YPdZn (Pnma) / r2SCAN, from the optical spectrum / plasma energy of the free electrons: 4.10 eV
Cu3TiTe4 (P-43m), wavelength: 633, thickness: 10 / PBEsol, from the optical spectrum / plasma energy of the free electrons: 2.46 eV
Pt2InSb (P-6m2) / r2SCAN+rVV10, from the optical spectrum / plasma energy of the free electrons: 6.68 eV
NbMo$_5$ (Cmmm) / r2SCAN+rVV10, from the optical spectrum / plasma energy of the free electrons: 7.54 eV
YRhSn (P$\bar{6}$2m) / r2SCAN, from the optical spectrum / plasma energy of the free electrons: 3.32 eV